Calculated properties

## Be₁₁B₂C₅ (space group P3m1)
r2SCAN+rVV10 results
unit-cell volume: 121.0 Å³
number of formula units Z: 1

## ZnLuNO (space group Pmma)
DFT (PBEsol) results
cell volume V (8 atoms): 105.6 Å³
volume per atom: 13.20 Å³

## HfTiNi (space group Pnma)
DFT (PBEsol) results
cell volume V (12 atoms): 192.9 Å³
volume per atom: 16.07 Å³

## axinite (Ca₂FeAl₂HSi₄BO₁₆)
r2SCAN+U results
unit-cell volume: 569.7 Å³
number of atoms in the cell: 54

## Cs₂Hg₃Se₄ (space group Ibam)
r2SCAN+rVV10 results
unit cell volume (Z = 4): 1155 Å³
volume per atom: 32.08 Å³

## MgZnBr₃Cl (space group P1̄)
DFT-LDA results
cell volume: 285.1 Å³
number of atoms in the cell: 12

## PbBiTe₂Br (space group P6₃mc)
r2SCAN+rVV10 results
volume of the unit cell: 352.4 Å³
number of formula units Z: 2

## CsK₂FeCl₅ (space group I4/mcm)
r2SCAN+U+rVV10 results
unit-cell volume: 1034 Å³
number of formula units Z: 4